Calculated properties

HSE06 + SOC gives Bi2 Mg1 Te4 (R-3m, No. 166) a ni at room temperature of 7.5e+16 cm⁻³, a ni at 600 K of 1.8e+18 cm⁻³ and a ni at 900 K of 8.2e+18 cm⁻³.

r2SCAN + SOC gives AuInTe2 (I-42m) a ni at 900 K of 2.9e+16 cm⁻³.

HSE06 + SOC gives Ba2 Ga1 P1 Sn1 (P2₁/m, No. 11) a ni at room temperature of 1.4e+17 cm⁻³, a ni at 600 K of 4.7e+18 cm⁻³ and a ni at 900 K of 2e+19 cm⁻³.

r2SCAN + SOC predicts that InS (indium monosulfide) (R-3m, No. 166) has a ni at 600 K of 1.9e+14 cm⁻³ and a ni at 900 K of 1.8e+16 cm⁻³.